Mn2VNb in Fm-3m by PBEsol -> lowest optical-branch frequency at the BZ center (negative for an imaginary mode) 242.6 cm-1, isotropically averaged linear thermal expansion coefficient (TEC) at 300 K 6.366 ppm/°C, average Grüneisen parameter at 300 K 1.593, heat capacity at constant pressure (300 K) 91.64 J/(mol K), S at 298.15 K 98.60 J/(mol K)
WSn3O6 in C2/c by r2SCAN+rVV10 -> C_V at 50 K 55 J/(mol K), C_V at 100 K 106 J/(mol K), C_V at 200 K 169 J/(mol K), C_V at 298 K 201 J/(mol K), C_V at 600 K 234 J/(mol K), C_V at 1000 K 243 J/(mol K)
Hf2Ti2BiSb in I4mm by PBEsol+DMFT -> γ 10.758 mJ/(mol K²)
Be2MgAs2 in P-3m1 by PET-OMAD-S (machine-learned potential) -> lowest optical-branch frequency at the BZ center (negative for an imaginary mode) 92.82 cm-1, isotropically averaged linear thermal expansion coefficient (TEC) at 300 K 13.38 ppm/°C, linear thermal expansion coefficient perpendicular to the c axis at 300 K 13.34 ppm/°C, linear expansion coefficient α_∥c at 300 K 13.46 ppm/°C, average Grüneisen parameter at 300 K 1.379, heat capacity at constant pressure (300 K) 108.25 J/(mol K)
Nb6Mn3O11 in P-3m1 by r2SCAN+U -> C_V at 50 K 38 J/(mol K), C_V at 100 K 144 J/(mol K), C_V at 200 K 312 J/(mol K), C_V at 298 K 394 J/(mol K), C_V at 600 K 468 J/(mol K), C_V at 1000 K 488 J/(mol K)
Fe5Ta4Ge in P4/mmm, on the lattice of V4Fe5Ge by PBEsol+DMFT -> γ 74.83 mJ/(mol K²)
CsCl-type LaIn by r2SCAN -> isotropically averaged linear thermal expansion coefficient (TEC) at 300 K 10.17 ppm/°C, average Grüneisen parameter at 300 K 1.166, heat capacity at constant pressure (300 K) 50.34 J/(mol K), S at 298.15 K 99.98 J/(mol K)
Cu3Rh4 in I4/mmm by r2SCAN -> hull distance 51 meV per atom, cohesive energy (E_coh) 4.73 eV per atom, DOS at E_F 1.08 per eV per atom, unrenormalized Sommerfeld coefficient γ_0 17.78 mJ/(mol K²), D_calc 11.08 g cm⁻³